First-principles data

| formula | symmetry | system | functional | remark | result |
|---|---|---|---|---|---|
| MnRh2Al3 | P4/mmm | on the lattice of MnCo2Al3 | PET-OMat-S (machine-learned potential) | - | frequency of the lowest Γ-point optical mode (negative values denote imaginary frequencies) 137.0 cm⁻¹ |
| Ge2 Rb2 S5 | C2/c | - | HSE06 hybrid DFT | - | computed bandgap energy 3.6 eV |
| VCu2 | Cmcm | - | WC | - | density of states N(E) averaged over approximately E_F ± 0.4 eV 0.932 states/eV per atom |
| Rb2K2HgP2 | R-3m | - | r2SCAN meta-GGA | - | frequency of the lowest Γ-point optical mode (negative values denote imaginary frequencies) 40.99 cm⁻¹; orientation-averaged phonon thermal conductivity at 300 K 1.078 W m⁻¹ K⁻¹; basal-plane (⊥ c) lattice thermal conductivity at T = 300 K 1.041 W m⁻¹ K⁻¹; c-axis κ_lat at 300 K 1.152 W m⁻¹ K⁻¹; Tr(κ_L)/3 at 300 K with zero isotopic mass variance 1.080 W m⁻¹ K⁻¹ |
| Co1 K4 O8 P2 | C2/m | - | r2SCAN+U | - | hole effective mass at 3 degrees from the crystallographic c direction 3.2 m_0; b-axis hole mass m_h,b 6.5 m_0; effective mass of holes at 3° to the bc-plane normal 26 m_0 |
| K2NaZnH5 | I4/mcm | - | r2SCAN meta-GGA | - | ΔE_hull 62 meV per atom; cohesive energy of the solid 2.03 eV per atom; calculated density 1.95 g cm⁻³ |
| FeB-type ZrGe | - | - | PET-OMat-S (machine-learned potential) | - | formation energy from the elements -0.8 eV per atom |
| ZrPd5 | Cmmm | - | PET-OMat-S (machine-learned potential) | - | formation energy from the elements -0.6 eV per atom |
| Cs2Zr7CCl18 | R-3 | - | r2SCAN+rVV10 | - | E(VB) − E(VB−1) in the spin channel of the valence-band maximum 0.00 eV |
| YSc2In2N5 | R-3m | -1.5% biaxial strain in the (0001) plane | PET-OMAD-S+D3(BJ) (machine-learned potential) | - | orientation-averaged phonon thermal conductivity at 300 K 12.44 W m⁻¹ K⁻¹; basal-plane (⊥ c) lattice thermal conductivity at T = 300 K 14.17 W m⁻¹ K⁻¹; c-axis κ_lat at 300 K 8.989 W m⁻¹ K⁻¹; Tr(κ_L)/3 at 300 K with zero isotopic mass variance 12.45 W m⁻¹ K⁻¹ |
| monolayer TiS₃/Rh(111) interface | - | - | r2SCAN+rVV10 | the sheet didn't stay whole | ideal work of separation (unrelaxed) 2.853 J m-2; height of the monolayer above the substrate surface 2.158 Å; work function Φ of the contact 5.261 eV; ΔE_vac on adding the sheet -0.289 eV |
| Ta-Cu-Al compound TaCuAl₄ | P4/mmm | - | MACE-MPA-0 (machine-learned potential) | - | Hill shear modulus 29.42 GPa; VRH Young's modulus 81.20 GPa; single-crystal elastic constant C11 115.5 GPa; single-crystal elastic constant C12 113.2 GPa; single-crystal elastic constant C13 94.53 GPa; single-crystal elastic constant C33 194.6 GPa |
| copper magnesium aluminum selenide (CuMg₂AlSe₄) | I4̄2m | at T = 600 K | r2SCAN meta-GGA | - | frequency at 50% cumulative lattice thermal conductivity 36 cm⁻¹; frequency at 90% cumulative lattice thermal conductivity 100 cm⁻¹ |
| ScTiAu6 | Pmm2 | - | r2SCAN meta-GGA | - | first-neighbor distance r(Au–Au) 2.80 Å; first-neighbor distance r(Ti–Au) 2.82 Å; first-neighbor distance r(Sc–Au) 2.86 Å |
| yttrium nickel ruthenium silicide (Y₂Ni₃RuSi₄) | P4̄m2 | - | r2SCAN meta-GGA | - | bulk modulus 157 GPa |
| Ge1 Ni1 O3(101̄4) | R3̄ | - | r2SCAN meta-GGA | - | surface energy σ 1.3 J m-2 |
| β-NaFeO2-structured LiGaO₂(010) with a TiAl(101) overlayer | - | - | r2SCAN+rVV10 with HSE06 band edges | - | electron injection barrier 0.94 eV |
| Ba1 C2 Ca2 F2 O6 | Cmcm | Hᵢ defect, defect formation energy minimized over growth conditions | r2SCAN with HSE06 band edges | - | defect formation energy of the +1 charge state for E_F at the valence band edge -1.41 eV; defect formation energy of the -1 charge state for E_F at the valence band edge 6.12 eV |
| scandium bismuth nitride (Sc₄Bi₂N) | I4/mmm | - | r2SCAN meta-GGA | - | ε_2 at 0.5 eV excluding the intraband (Drude) term 47; ε_2 at 0.75 eV excluding the intraband (Drude) term 33; ε_2 at 1 eV excluding the intraband (Drude) term 25; ε_2 at 1.25 eV excluding the intraband (Drude) term 13; ε_2 at 1.5 eV excluding the intraband (Drude) term 7.5; ε_2 at 2 eV excluding the intraband (Drude) term 7.3 |
| strontium copper rhodium oxide (Sr₃CuRhO₆) | C2/c | - | r2SCAN meta-GGA | - | electric field gradient V_zz at Cu -6.41 ×10²¹ V/m²; quadrupole asymmetry parameter for copper 0.27; Cu quadrupolar coupling constant C_Q (absolute value) 34.1 MHz; Cu NQR frequency ν_NQR (highest line) 17.2 MHz; electric field gradient V_zz at Rh -13.9 ×10²¹ V/m²; quadrupole asymmetry parameter for rhodium 0.47 |
| uranium iron silicide (UFeSi) | Pnma | - | r2SCAN meta-GGA | - | N(E_F) 0.74 per eV per atom |
| radium mercury fluoride (Ra₂HgF₈) | Immm | - | r2SCAN meta-GGA | - | electric field gradient V_zz at Ra -5.41 ×10²¹ V/m²; quadrupole asymmetry parameter for radium 0.74 |
| Y-Mg-Pt-Al compound Y₃Mg₃PtAl₂ | P6̄2m | - | r2SCAN meta-GGA | - | bulk modulus 68 GPa |
| Ti4PtBi2 | I4/mcm | - | r2SCAN meta-GGA | - | N(E_F) 0.54 per eV per atom |
| BaIn2Al2 | I4/mmm | - | r2SCAN meta-GGA | - | average volume per atom 27 Å³ per atom |
| nickel platinum fluoride (NiPtF₆) | R3̄ | V_Ni⁰ defect, nickel-rich environment | r2SCAN+U | - | formation energy 6.7 eV |
| La-Pd-Zn-In compound La₂Pd₃Zn₄In | P4̄m2 | - | r2SCAN meta-GGA | - | number of electrons in occupied 5d states per La atom 2.3; normalized first moment of the occupied La 5d projected density of states about E_F -2.30 eV; number of electrons in occupied 4f states per La atom 0.2; normalized first moment of the occupied La 4f projected density of states about E_F -1.73 eV; number of electrons in occupied 4d states per Pd atom 9.4; normalized first moment of the occupied Pd 4d projected density of states about E_F -3.22 eV |
| Ce1 Cl1 Se1 | P2₁/c | - | r2SCAN+rVV10 | - | average QTAIM charge of Ce 1.91 e; average QTAIM charge of Se -1.15 e; average QTAIM charge of Cl -0.75 e |
| InP(001) contacted by NiSi₂ | - | - | r2SCAN meta-GGA | - | interfacial energy σ 0.992 J m-2 |
| Hf-Cr-Pt compound Hf₂Cr₃Pt | R3̄m | - | HSE06 hybrid DFT | - | frequency of the lowest Γ-point optical mode (negative values denote imaginary frequencies) 101.0 cm⁻¹ |
| Ca-Al-Sn compound CaAlSn₂ | I4/mmm | - | r2SCAN meta-GGA | - | first-neighbor distance r(Al–Sn) 2.81 Å; first-neighbor distance r(Sn–Sn) 3.04 Å; first-neighbor distance r(Ca–Sn) 3.27 Å |
| magnesium scandium aluminum oxide (Mg₂ScAl₃O₈) | Cm | - | r2SCAN meta-GGA | without LO-TO splitting | highest Γ-point phonon frequency 789 cm⁻¹ |